First-principles data

1. TaNbSi2 (space group P-6m2): PBEsol conventional cell volume 81.54 Å³, number of formula units Z 1, volume per atom 20.38 Å³
2. orthorhombic Ag₃Sn: MACE-MPA-0 (machine-learned potential) volume of the conventional unit cell (8 atoms) 155.8 Å³, volume per atom 19.48 Å³
3. BaSnF6 (space group Fm-3m): PET-MAD-S 1.6+D3(BJ) (machine-learned potential) volume of the conventional unit cell (Z = 4) 762.2 Å³, volume per atom 23.82 Å³
4. ordered Zr₀.₅Ti₀.₅O₂ (space group P2/c, monoclinic): PBEsol volume of the conventional unit cell (12 atoms) 125.4 Å³